## Li2TiTeO6 (R3)
a learned potential, harmonic, at constant volume, on a structure that the potential relaxed and DFT didn't results
harmonic heat capacity at 298 K by a learned potential: 178 J/(mol K)

## half-Heusler MnAuSn, element: Mn
a learned potential, harmonic, at constant volume, on a structure that the potential relaxed and DFT didn't results
harmonic heat capacity at 298 K by a learned potential: 72.3 J/(mol K)

## tetragonal TlSrF$_{3}$ (P4/nmm)
a learned potential, harmonic, at constant volume, on a structure that the potential relaxed and DFT didn't results
harmonic heat capacity at 298 K by a learned potential: 115.0 J/(mol K)

## Bi3CdO5I (P21)
a learned potential, harmonic, at constant volume, on a structure that the potential relaxed and DFT didn't results
harmonic heat capacity at 298 K by a learned potential: 217 J/(mol K)